First-principles data

[r2SCAN meta-GGA] hexagonal SrBi in P6_3/mmc, hexagonal: Q_LSP (−ε′/ε″) at 555 nm = 0.00, R at 555 nm = 42 %, 555 nm reflectivity contrast between light polarizations = 25 points